First-principles data

1. Pb4MnS5 (I4): r2SCAN+rVV10 volume of the unit cell 492.0 Å³, number of formula units Z 2
2. GaAlNiY (Cmc2_1): HSE06 unit cell volume 278.9 Å³, number of atoms in the cell 16
3. Bi2CuF8 (C2/m): SevenNet-l3i5 (machine-learned potential) unit cell volume (22 atoms) 321.4 Å³
4. CrAl4 (I4/m): PBEsol unit-cell volume (10 atoms) 142.6 Å³
5. PtSnSSe3 (P3m1): r2SCAN+D3(BJ) unit cell volume (Z = 1) 138.6 Å³
6. In2Al3GaSe6 (Cm): PET-OMAD-S+D3(BJ) (machine-learned potential) conventional cell volume (Z = 2) 584.8 Å³, volume per atom 24.37 Å³
7. Zr3Fe5Al (P63/mcm): r2SCAN volume of the unit cell 544.7 Å³, number of atoms in the cell 36
8. Al9Ru16Ta7 (P4/mmm): r2SCAN conventional cell volume (32 atoms) 459.5 Å³, volume per atom 14.36 Å³